Compound & Space group & Case & Method & Remark & Result \\
\hline
Ge & I4/mmm & - & r2SCAN & - & formation enthalpy 0.1 eV/atom \\
triclinic KNa$_2$P$_3$O$_9$ & P-1, triclinic & Na-on-K antisite, growth conditions giving the lowest defect formation energy & r2SCAN with HSE06 band edges & - & defect formation energy at mid-gap 0.20 eV \\
Ba2AgO3 & Immm & Sb substituting for Ag, 1 in 5 & r2SCAN & - & mean density of states in a window of roughly ±0.4 eV centred on E$_F$ 0.109 states/eV per atom \\
monoclinic Mg$_8$Rh$_2$Pd & C2/m, monoclinic & - & r2SCAN & - & lightness (L*) 79; a* coordinate in CIELAB color space 2; b* value 0.00; colour coordinate C* (CIELAB) 2 \\
AgInCl4 & I-4 & at 3 GPa & PET-MAD-S 1.6+D3(BJ) (machine-learned potential) & - & average volume per atom 24 Å3/atom \\
monoclinic Sr$_2$ScTaS$_6$ & P2$_1$/c, monoclinic & - & HSE06+SOC & - & σ/τ (undoped, 900 K) 0.00037 ×10¹⁸ per Ω m s \\
Cu3Au7 & C2/m & - & r2SCAN & - & d$_{NN}$(Cu–Au) 2.68 Å \\
rhombohedral YInSeS & R3m, rhombohedral & - & r2SCAN+rVV10 & - & energy separation ΔE to the next valence band 1.25 eV \\
trigonal Ba$_3$Si$_6$O$_{12}$N$_2$ & P-3, trigonal & mobile electrons & HSE06+SOC & - & 300 K Seebeck coefficient when doped to 1e+18 carriers per cubic centimeter -400 μV K⁻¹; 300 K Seebeck coefficient when doped to 1e+19 carriers per cubic centimeter -210 μV K⁻¹; 300 K Seebeck coefficient when doped to 1e+20 carriers per cubic centimeter -67 μV K⁻¹ \\
BaP2TeS8 & R-3 & - & r2SCAN & - & ab-plane hole mass 1.9 m0; m$_h$* along c 2.1 m0 \\
tetragonal ZrAu$_2$ & I4/mmm, tetragonal & neutral Zr vacancy, μ_Zr at the Zr-rich limit & r2SCAN & - & formation energy without structural relaxation 2.18 eV; change in total magnetic moment 2 μ_B \\
hexagonal ScHBr$_2$ & P6$_3$/mmc, hexagonal & - & r2SCAN+rVV10 & - & conduction-band effective mass 1.70 m0 \\
orthorhombic Y$_2$Co$_3$Al$_9$ & Cmcm, orthorhombic & - & r2SCAN & - & modulus of rigidity 85 GPa; elastic modulus 206 GPa \\
Zr2InB2 & Cmmm & - & r2SCAN & - & EFG tensor eigenvalue V$_{zz}$ for Zr 4.73 ×10²¹ V/m²; Zr quadrupolar asymmetry parameter η$_Q$ 0.50; Zr NQCC (absolute value) 20.1 MHz; highest pure quadrupole resonance frequency of zirconium 5.78 MHz; EFG tensor eigenvalue V$_{zz}$ for In -4.38 ×10²¹ V/m²; In quadrupolar asymmetry parameter η$_Q$ 0.43 \\
hexagonal KZnAs & P6$_3$/mmc, hexagonal & - & r2SCAN+rVV10 & - & phonon free energy F$_{ph}$(50 K) 25 meV per atom; phonon free energy F$_{ph}$(100 K) 20 meV per atom; phonon free energy F$_{ph}$(200 K) -4 meV per atom; phonon free energy F$_{ph}$(298 K) -38 meV per atom; phonon free energy F$_{ph}$(600 K) -188 meV per atom; phonon free energy F$_{ph}$(1000 K) -446 meV per atom \\
Ti6Fe5Co & Cmmm & - & r2SCAN & - & EFG tensor eigenvalue V$_{zz}$ for Co 0.33 ×10²¹ V/m²; Co quadrupolar asymmetry parameter η$_Q$ 0.43; Co NQCC (absolute value) 3.30 MHz; highest pure quadrupole resonance frequency of cobalt 0.695 MHz \\
La2Pd5Ge2 & P4/mmm & - & r2SCAN & - & bare plasma frequency ω$_{pl}$ 3.86 eV; root-mean-square Fermi velocity 4.94 ×10⁵ m/s; ρλ 17.6 ×10⁻¹⁶ Ω m²; ħω_p,min 3.57 eV; Drude plasma energy (maximum over directions) 4.00 eV; ρλ product along the best axis 16.8 ×10⁻¹⁶ Ω m² \\
low-temperature monoclinic BaBiO$_3$ & P2$_1$/c, monoclinic & - & the study of doping limits (r2SCAN, against HSE06's band edges) & - & p-type dopability limit above the valence band edge 0.14 eV \\
NaSbTe2 & P1 & P1 order with 58% unlike pairs & r2SCAN & - & formation enthalpy -0.5 eV/atom \\
tetragonal Pd$_2$Zn$_5$ & P4/mbm, tetragonal & - & r2SCAN & - & ħω_p (intraband, unscreened) 7.25 eV; smallest eigenvalue of the unscreened plasma frequency tensor 5.72 eV; lowest plasmon energy 11.91 eV; −ε$_1$/ε$_2$ at 633 nm 0.78; solar absorptance of an opaque sample 29 %; visible light transmittance of a 10 nm film 36 % \\
rhombohedral Al$_5$P$_2$As$_2$Bi & R3m, rhombohedral & - & PBEsol & without LO-TO splitting & highest Γ-point phonon frequency 427 cm-1 \\
monoclinic Ba$_2$AgGa$_2$O$_6$ & C2/m, monoclinic & - & PBEsol & - & formation enthalpy -1.9 eV/atom \\
trigonal BiSI & P3m1, trigonal & - & rVV10 & - & max. Γ phonon freq. (computed cell) 225.7 cm-1 \\
non-crystalline Si$_{0.6}$Al$_{0.4}$O$_{1.179}$N$_{0.414}$ & - & - & r2SCAN & a learned potential made the glass & energy of formation -2.428 eV/atom \\
monoclinic Rb$_2$MnZr$_2$Se$_6$ & C2/m, monoclinic & - & r2SCAN+rVV10 & - & magnetic moment 0.0 μB/atom \\
monoclinic AsSe$_2$ & C2, monoclinic & - & optB86b-vdW & - & volumetric mass density 5.14 g/cc; energy above the lowest-energy combination of other phases 25 meV per atom \\
cubic ScMnPdPt & F-43m, cubic & - & r2SCAN & - & average Bader volume of Sc 9.8 Å3; average Bader volume of Mn 11.9 Å3; average Bader volume of Pd 19.8 Å3; average Bader volume of Pt 23.9 Å3 \\
monoclinic RbLiCN$_2$ & P2/c, monoclinic & - & r2SCAN & - & hole mass along the b-axis 0.66 m0; m$_h$ at 5° to [001] 4.2 m0; valence-band hole effective mass at an angle of 5° to the reciprocal axis a* 28 m0 \\
GaAl3As4 & P-43m & C on As's site, in the growth that favours it most & r2SCAN with HSE06 band edges & - & defect formation energy at mid-gap 1.23 eV \\
tetragonal Mg$_3$Au$_{13}$ & P4mm, tetragonal & - & r2SCAN & - & N_5d(E$_F$) of Au in states/(eV·Au atom) 0.071 \\
rhombohedral SiAsTe$_3$ & R-3, rhombohedral & (0001) face & r2SCAN+rVV10 & - & surface ionization potential 5.0 eV \\
orthorhombic V$_2$N & Pbcn, orthorhombic & - & r2SCAN & - & reflectance at 450 nm 55 %; reflectance at 550 nm 58 %; reflectance at 633 nm 59 %; reflectance at 650 nm 59 % \\